antimony (Sb) in #51 | r²SCAN+rVV10 | electron occupation of the 5s subshell per antimony atom 1.8 | antimony 5s band centre (filled states only, Fermi level at zero) -9.31 eV | electron occupation of the 5p subshell per antimony atom 3.2 | antimony 5p band centre (filled states only, Fermi level at zero) -3.31 eV
strontium plutonium vanadium oxide (SrPuV2O8) in #119 | r2SCAN | Pu local moment 3.60 μ_B
strontium platinum zinc silicide (Sr2Pt3ZnSi4) in #115 | r2SCAN | R at λ = 450 nm 46 % | R at λ = 550 nm 53 % | R at λ = 633 nm 62 % | R at λ = 650 nm 62 %
lithium silver plutonium bromide (LiAgPuBr6) in #163 | r²SCAN+U | EFG Vzz (Li) -0.012 ×10²¹ V/m² | quadrupole asymmetry parameter for lithium 0.00 | Li NQCC (absolute value) 0.012 MHz | highest nuclear quadrupole resonance frequency of lithium 0.006 MHz | EFG Vzz (Ag) -0.66 ×10²¹ V/m² | quadrupole asymmetry parameter for silver 0.00